Q: What does r²SCAN give for Au3In [I4/mmm]?
A: The mean Bader basin volume (Au) is 19.4 Å³ and the mean Bader basin volume (In) is 15.4 Å³.

Q: What does r2SCAN+rVV10 give for AuSn4Te2Se [P2/m]?
A: The mean Bader basin volume (Au) is 27.1 Å³, the mean Bader basin volume (Sn) is 23.3 Å³, the mean Bader basin volume (Te) is 34.9 Å³ and the mean Bader basin volume (Se) is 28.2 Å³.

Task: estimate the r2SCAN+rVV10 result for CaLa₂YAs₄ [#10].
Answer: mean Bader basin volume (Ca) 14.1 Å³, mean Bader basin volume (La) 22.6 Å³, mean Bader basin volume (Y) 16.3 Å³ and mean Bader basin volume (As) 36.0 Å³

Task: estimate the r²SCAN result for Sc₆NiPd₅ [#71].
Answer: mean Bader basin volume (Sc) 10.9 Å³, mean Bader basin volume (Ni) 21.3 Å³ and mean Bader basin volume (Pd) 24.7 Å³

Q: What does r2SCAN+rVV10 give for ordered In₀.₅Ga₀.₅As₀.₅P₀.₅ [#160]?
A: The mean Bader basin volume (In) is 21.4 Å³, the mean Bader basin volume (Ga) is 16.5 Å³, the mean Bader basin volume (As) is 29.2 Å³ and the mean Bader basin volume (P) is 28.8 Å³.

Task: estimate the r²SCAN result for vanadium monophosphide [#62].
Answer: mean Bader basin volume (V) 9.6 Å³ and mean Bader basin volume (P) 17.5 Å³

Q: What does r²SCAN give for BiMgF6 [P-31c]?
A: The mean Bader basin volume (Bi) is 14.4 Å³, the mean Bader basin volume (Mg) is 4.5 Å³ and the mean Bader basin volume (F) is 15.4 Å³.

Task: estimate the r²SCAN result for Zr₂TaRu [#44].
Answer: mean Bader basin volume (Zr) 15.4 Å³, mean Bader basin volume (Ta) 21.0 Å³ and mean Bader basin volume (Ru) 23.3 Å³

Q: What does r²SCAN give for Pu2Pd2In [P4/mbm]?
A: The mean Bader basin volume (Pu) is 21.9 Å³, the mean Bader basin volume (Pd) is 22.5 Å³ and the mean Bader basin volume (In) is 25.8 Å³.

Task: estimate the r²SCAN result for Ho₂SbO₂ [#139].
Answer: mean Bader basin volume (Ho) 14.8 Å³, mean Bader basin volume (Sb) 41.4 Å³ and mean Bader basin volume (O) 12.4 Å³

Task: estimate the r²SCAN result for CaMgZn₂O₄ [#121].
Answer: mean Bader basin volume (Ca) 12.5 Å³, mean Bader basin volume (Mg) 5.0 Å³, mean Bader basin volume (Zn) 11.4 Å³ and mean Bader basin volume (O) 15.7 Å³

Q: What does r2SCAN+rVV10 give for Ge₃AsTe₄ [#44]?
A: The mean Bader basin volume (Ge) is 20.2 Å³, the mean Bader basin volume (As) is 22.8 Å³ and the mean Bader basin volume (Te) is 31.3 Å³.

Task: estimate the r2SCAN+U result for MgCr₃O₉ [#9].
Answer: mean Bader basin volume (Mg) 4.7 Å³, mean Bader basin volume (Cr) 7.9 Å³ and mean Bader basin volume (O) 17.8 Å³

Task: estimate the r2SCAN+rVV10 result for K8Au2O3 [C2/m].
Answer: mean Bader basin volume (K) 23.7 Å³, mean Bader basin volume (Au) 56.6 Å³ and mean Bader basin volume (O) 23.6 Å³

Q: What does r²SCAN give for CaNi₄Ag [#216]?
A: The mean Bader basin volume (Ca) is 11.4 Å³, the mean Bader basin volume (Ni) is 13.5 Å³ and the mean Bader basin volume (Ag) is 18.0 Å³.

Task: estimate the r²SCAN result for Nb₅Sn₂Ge [#140].
Answer: mean Bader basin volume (Nb) 16.8 Å³, mean Bader basin volume (Sn) 22.5 Å³ and mean Bader basin volume (Ge) 17.9 Å³